{"compound": "anti-B-sesquioxide-type Mg3N2", "space_group": "C2/m", "method": "r2SCAN shifted to the HSE06 gap", "calculated absorption onset energy minus bandgap [eV]": 0.06, "direct absorption edge (α = 10 μm⁻¹) [eV]": 3.70, "linear absorption coefficient (direct transitions, 589 nm) [per μm]": 0.00, "ideal solar cell efficiency η (thickness L = 0.5 μm, direct absorption) [%]": 8.2}
{"compound": "Sr3Al2Bi4", "space_group": "C2/c", "method": "r2SCAN+rVV10 shifted to the HSE06 gap", "calculated absorption onset energy minus bandgap [eV]": 0.51, "direct absorption edge (α = 10 μm⁻¹) [eV]": 1.75, "linear absorption coefficient (direct transitions, 589 nm) [per μm]": 24, "ideal solar cell efficiency η (thickness L = 0.5 μm, direct absorption) [%]": 16.0}
{"compound": "RbNaIrCl6", "space_group": "P312", "method": "r2SCAN+rVV10 shifted to the HSE06 gap", "calculated absorption onset energy minus bandgap [eV]": 0.08, "direct absorption edge (α = 10 μm⁻¹) [eV]": 1.56, "linear absorption coefficient (direct transitions, 589 nm) [per μm]": 0.00, "ideal solar cell efficiency η (thickness L = 0.5 μm, direct absorption) [%]": 21.9}
{"compound": "KHo2CuSe4", "space_group": "Cmcm", "method": "r2SCAN+rVV10 shifted to the HSE06 gap", "remark": "4f levels left out", "calculated absorption onset energy minus bandgap [eV]": 0.50, "direct absorption edge (α = 10 μm⁻¹) [eV]": 3.45, "linear absorption coefficient (direct transitions, 589 nm) [per μm]": 0.39, "ideal solar cell efficiency η (thickness L = 0.5 μm, direct absorption) [%]": 12.3}
{"compound": "NaLiNpS3", "space_group": "P21/m", "method": "r2SCAN shifted to the HSE06 gap", "calculated absorption onset energy minus bandgap [eV]": 0.12, "direct absorption edge (α = 10 μm⁻¹) [eV]": 2.75, "linear absorption coefficient (direct transitions, 589 nm) [per μm]": 0.00, "ideal solar cell efficiency η (thickness L = 0.5 μm, direct absorption) [%]": 11.0}
{"compound": "C12H6O2S2", "space_group": "P21/c", "method": "r2SCAN+rVV10 shifted to the HSE06 gap", "calculated absorption onset energy minus bandgap [eV]": 0.05, "direct absorption edge (α = 10 μm⁻¹) [eV]": 2.61, "linear absorption coefficient (direct transitions, 589 nm) [per μm]": 0.00, "ideal solar cell efficiency η (thickness L = 0.5 μm, direct absorption) [%]": 10.3}
{"compound": "Bi4GeS7", "space_group": "Cm", "method": "r2SCAN+rVV10 shifted to the HSE06 gap", "calculated absorption onset energy minus bandgap [eV]": 0.28, "direct absorption edge (α = 10 μm⁻¹) [eV]": 1.90, "linear absorption coefficient (direct transitions, 589 nm) [per μm]": 18, "ideal solar cell efficiency η (thickness L = 0.5 μm, direct absorption) [%]": 26.3}
{"compound": "TlTm2CuS4", "space_group": "Cmcm", "method": "r2SCAN shifted to the HSE06 gap", "remark": "4f levels left out", "calculated absorption onset energy minus bandgap [eV]": 0.60, "direct absorption edge (α = 10 μm⁻¹) [eV]": 3.70, "linear absorption coefficient (direct transitions, 589 nm) [per μm]": 0.00, "ideal solar cell efficiency η (thickness L = 0.5 μm, direct absorption) [%]": 7.6}
{"compound": "ScZrMoO6", "space_group": "P42nm", "method": "r2SCAN+U shifted to the HSE06 gap", "calculated absorption onset energy minus bandgap [eV]": 0.11, "direct absorption edge (α = 10 μm⁻¹) [eV]": 3.62, "linear absorption coefficient (direct transitions, 589 nm) [per μm]": 0.19, "ideal solar cell efficiency η (thickness L = 0.5 μm, direct absorption) [%]": 13.5}
{"compound": "InAlS2", "space_group": "C2/m", "method": "r2SCAN+rVV10 shifted to the HSE06 gap", "calculated absorption onset energy minus bandgap [eV]": 0.14, "direct absorption edge (α = 10 μm⁻¹) [eV]": 2.81, "linear absorption coefficient (direct transitions, 589 nm) [per μm]": 0.00, "ideal solar cell efficiency η (thickness L = 0.5 μm, direct absorption) [%]": 16.8}
{"compound": "Tl3CeAc2Se6", "space_group": "C2/m", "method": "r2SCAN+rVV10 shifted to the HSE06 gap", "calculated absorption onset energy minus bandgap [eV]": 1.46, "direct absorption edge (α = 10 μm⁻¹) [eV]": 4.44, "linear absorption coefficient (direct transitions, 589 nm) [per μm]": 0.00, "ideal solar cell efficiency η (thickness L = 0.5 μm, direct absorption) [%]": 2.8}
{"compound": "PrPoCl", "space_group": "P4/nmm", "method": "r2SCAN+rVV10 shifted to the HSE06 gap", "remark": "4f levels left out", "calculated absorption onset energy minus bandgap [eV]": 0.30, "direct absorption edge (α = 10 μm⁻¹) [eV]": 2.40, "linear absorption coefficient (direct transitions, 589 nm) [per μm]": 4.4, "ideal solar cell efficiency η (thickness L = 0.5 μm, direct absorption) [%]": 19.8}
{"compound": "Rb4Hg3Cl10", "space_group": "I4/mmm", "method": "r2SCAN+rVV10 shifted to the HSE06 gap", "calculated absorption onset energy minus bandgap [eV]": 1.59, "direct absorption edge (α = 10 μm⁻¹) [eV]": 3.83, "linear absorption coefficient (direct transitions, 589 nm) [per μm]": 0.00, "ideal solar cell efficiency η (thickness L = 0.5 μm, direct absorption) [%]": 2.8}
{"compound": "Tl2MnHf2S6", "space_group": "C2/m", "method": "r2SCAN shifted to the HSE06 gap", "calculated absorption onset energy minus bandgap [eV]": 0.29, "direct absorption edge (α = 10 μm⁻¹) [eV]": 2.74, "linear absorption coefficient (direct transitions, 589 nm) [per μm]": 0.00, "ideal solar cell efficiency η (thickness L = 0.5 μm, direct absorption) [%]": 13.7}
{"compound": "Mg2NbN3", "space_group": "C2/c", "method": "r2SCAN shifted to the HSE06 gap", "calculated absorption onset energy minus bandgap [eV]": 0.72, "direct absorption edge (α = 10 μm⁻¹) [eV]": 3.22, "linear absorption coefficient (direct transitions, 589 nm) [per μm]": 0.00, "ideal solar cell efficiency η (thickness L = 0.5 μm, direct absorption) [%]": 3.1}
{"compound": "NaMgSbS3", "space_group": "P21/m", "method": "r2SCAN+rVV10 shifted to the HSE06 gap", "calculated absorption onset energy minus bandgap [eV]": 0.25, "direct absorption edge (α = 10 μm⁻¹) [eV]": 2.75, "linear absorption coefficient (direct transitions, 589 nm) [per μm]": 0.39, "ideal solar cell efficiency η (thickness L = 0.5 μm, direct absorption) [%]": 16.9}